Compound, Space group, Functional, Superconducting temperature by isotropic Eliashberg theory [K]
trigonal CuPd2Li3H9, P-3m1, isotropic Eliashberg theory in PBEsol, 9.1